DFT results

CaLaNi₂N₂ [P4̄m2] / r²SCAN / conventional cell volume (Z = 1): 93.30 Å³ / volume per atom: 15.55 Å³
Rh2Ni12CuAg [Cmmm] / PBEsol / unit cell volume (Z = 2): 362.0 Å³
CoGaAl₂ [Cmcm] / HSE06 / unit-cell volume: 221.8 Å³ / number of formula units Z: 4
TaNi₂Cu [Pmmm] / OFR2 / unit cell volume: 49.55 Å³ / number of atoms in the cell: 4 / volume per atom: 12.39 Å³
Au₄Ge₃ [I4̄3d] / PBEsol / unit cell volume (28 atoms): 507.9 Å³
InSb₃SSe₅ [Cm] / rVV10 / unit-cell volume: 547.4 Å³ / number of formula units Z: 2
VTa₂C₃ [P3̄m1] / r²SCAN / unit-cell volume: 62.81 Å³ / number of formula units Z: 1
LaCu2Au4 [P21/c] / r²SCAN / volume of the conventional unit cell (Z = 8): 1032 Å³
HfIrGa [F-43m] / r²SCAN / volume of the unit cell: 231.0 Å³ / number of formula units Z: 4
CsPbSiO₃F [P6̄m2] / PBEsol / conventional cell volume (7 atoms): 138.3 Å³
Sr₃Ni₆P₂Sb₄ [Immm] / PBE / cell volume V (Z = 2): 585.0 Å³ / volume per atom: 19.50 Å³
AsSe₂ [R3̄m] / HSE06+D3(BJ) / unit cell volume (hexagonal axes, Z = 6): 386.4 Å³
wurtzite AlP [P63mc] / r2SCAN+D4 / unit cell volume: 81.50 Å³ / number of formula units Z: 2
NaTa₂N₃ [P6₃/mmc] / r²SCAN / volume of the conventional unit cell (12 atoms): 136.6 Å³ / volume per atom: 11.38 Å³
CoRh₃Sn₈ [P422] / HSEsol / volume of the unit cell: 222.2 Å³ / number of atoms in the cell: 12
HfPdSiP [P4/nmm] / PBEsol / cell volume (8 atoms): 123.7 Å³
Ti3Cd [P63/mmc] / r²SCAN / cell volume (8 atoms): 142.2 Å³
LuWN₃ [R3c] / r²SCAN / volume of the unit cell (hexagonal axes, Z = 6): 362.4 Å³ / volume per atom: 12.08 Å³
CdSiP₂ (cadmium silicon phosphide) [I4̄2d] / PBE / cell volume (16 atoms): 346.7 Å³
γ'-molybdenum monocarbide [P6₃/mmc] / PBEsol / cell volume: 81.92 Å³ / number of atoms in the cell: 8
CoGa₃ [P4₂/mnm] / r2SCAN+D3 / volume of the unit cell: 240.6 Å³ / number of formula units Z: 4 / volume per atom: 15.04 Å³
NbPt₅Zn₂ [I4/mmm] / r²SCAN / unit cell volume: 239.8 Å³ / number of atoms in the cell: 16
CdAl₂Bi₂ [Cmmm] / MACE-MPA-0 (machine-learned potential) / unit-cell volume: 275.6 Å³ / number of formula units Z: 2
AgAu₂InBi₂ [P4̄m2] / PET-OMat-S (machine-learned potential) / unit cell volume: 156.2 Å³ / number of atoms in the cell: 6